First-principles data

When Al (aluminium) is calculated with LDA, the volume of the conventional unit cell (4 atoms) is 63.34 Å³.
We ran r2SCAN on V6CN (Pm, #6) and found that its volume of the conventional unit cell is 90.96 Å³, its number of formula units Z is 1 and its volume per atom is 11.37 Å³.
We ran PBEsol on LiYS2 (I4_1/amd, #141) and found that its volume of the conventional unit cell is 317.1 Å³ and its number of atoms in the cell is 16.
When AgTaOCl4 (C2, #5) is calculated with r2SCAN+rVV10, the volume of the conventional unit cell is 312.1 Å³, the number of atoms in the cell is 14 and the volume per atom is 22.29 Å³.
We ran r2SCAN+rVV10 on C6H14N4 (C2/c) and found that its volume of the conventional unit cell (96 atoms) is 778.6 Å³.
We ran r2SCAN on KLaPo2 (P6_3/mmc, #194) and found that its volume of the conventional unit cell (8 atoms) is 336.2 Å³.
When LaO2 (Amm2, #38) is calculated with r2SCAN, the volume of the conventional unit cell (Z = 4) is 186.0 Å³ and the volume per atom is 15.50 Å³.
We ran Stillinger-Weber (force field) on Zn3HgSe4 (Pm, #6) and found that its volume of the conventional unit cell is 192.0 Å³ and its number of formula units Z is 1.
We ran PET-OMat-S (machine-learned potential) on In5GaAs6 (Cm, #8) and found that its volume of the conventional unit cell is 687.1 Å³ and its number of atoms in the cell is 24.
We ran PET-OMAD-S+D3(BJ) (machine-learned potential) on SnSi5C6 (P3m1, #156) and found that its volume of the conventional unit cell (Z = 1) is 132.3 Å³.
When CsAgOsO4 (I-4) is calculated with MACE-MPA-0 (machine-learned potential), the volume of the conventional unit cell (14 atoms) is 335.0 Å³ and the volume per atom is 23.93 Å³.
We ran PBEsol on In2GaAlAs4 (Cm, #8) and found that its volume of the conventional unit cell is 407.1 Å³ and its number of formula units Z is 2.
We ran r2SCAN+rVV10 on niobium trisulphide-I (P-1, #2) and found that its volume of the conventional unit cell is 307.4 Å³, its number of atoms in the cell is 16 and its volume per atom is 19.21 Å³.
When Mn2Pd3Pb (P4/nmm) is calculated with r2SCAN, the volume of the conventional unit cell is 213.6 Å³ and the number of atoms in the cell is 12.
We ran r2SCAN on La10RuAl3 (P6_3/mmc, #194) and found that its volume of the conventional unit cell is 886.5 Å³, its number of atoms in the cell is 28 and its volume per atom is 31.66 Å³.
We ran PBE on kesterite CZGeS (I-4, #82) and found that its volume of the conventional unit cell is 305.9 Å³ and its number of formula units Z is 2.